DFT results

Co4ZnSi3 [R3] was studied in PBEsol, where its total magnetic moment equals 1.59 μB/formula unit.

palmierite-type Ba3Nb2O8 was studied in HSEsol, where its total magnetic moment equals 0.00 μB/formula unit.

Within HLE17, Ag3Mn3VTe8 [R-3m] (remark: another spin order may be lower) is found to have a total magnetic moment of 13.52 μB/formula unit.

Within r2SCAN+rVV10, VTe [P4/nmm] is found to have a total magnetic moment of 0.00 μB/formula unit.

Within r2SCAN, Hf2NbMn3 [Amm2] (remark: the magnetic order is undecided) is found to have a total magnetic moment of 0.00 μB/formula unit.

BeMnO2 [I-42d] was studied in DD-r2SCANH (remark: not the ground state), where its total magnetic moment equals 5.0 μB/formula unit.

Within r2SCANh, Sn7TaO16 [C2] is found to have a total magnetic moment of 0.00 μB/formula unit.

NaAlTe2 [Pna2_1] was studied in PBE, where its total magnetic moment equals 0.00 μB/formula unit.

Within r2SCAN, ZnMnCrO4 [P4_3] is found to have a total magnetic moment of 0.00 μB/formula unit.

Si3(NH3)Cl11N [R3] was studied in r2SCAN+D4, where its total magnetic moment equals 0.00 μB/formula unit.

Within r2SCAN+U+rVV10, Fr2CrI6 [Fm-3m] is found to have a total magnetic moment of 0.00 μB/formula unit.

Mn2Co5Pt [P4mm] was studied in LDA (remark: another spin order may be lower), where its total magnetic moment equals 14.21 μB/formula unit.

KEuP4O12 [P2_1/c] was studied in r2SCAN, where its total magnetic moment equals 6.00 μB/formula unit.

LaPtCu [P6_3/mmc] was studied in r2SCAN, where its total magnetic moment equals 0.00 μB/formula unit.

Within r2SCAN, RbBaFe2O3N [P-1] is found to have a total magnetic moment of 0.00 μB/formula unit.

Ru2NbO6 [C2/m] was studied in r2SCAN (remark: the magnetic order is undecided), where its total magnetic moment equals 0.00 μB/formula unit.

LaYMgO4 [P2_1/c] was studied in r2SCAN+rVV10, where its total magnetic moment equals 0.00 μB/formula unit.

Within r2SCAN, Sr3ScRu2O9 [P-3m1] is found to have a total magnetic moment of 0.00 μB/formula unit.

CoNi2Fe2 [R3m] was studied in PBEsol (remark: another spin order may be lower), where its total magnetic moment equals 7.83 μB/formula unit.

Fe2Se3 [P-3m1] was studied in r2SCAN, where its total magnetic moment equals 2.37 μB/formula unit.

Within r2SCAN, Mg15Hf48GeN16 [Fmm2] is found to have a total magnetic moment of 0.00 μB/formula unit.

Within r2SCAN+U, BaCoO3 [C2] is found to have a total magnetic moment of 0.33 μB/formula unit.

Within HSE06+D3, Sn2MoO4 [P4_2/m] is found to have a total magnetic moment of 0.00 μB/formula unit.

Ni2PdP [Cmcm] was studied in r2SCAN, where its total magnetic moment equals 0.00 μB/formula unit.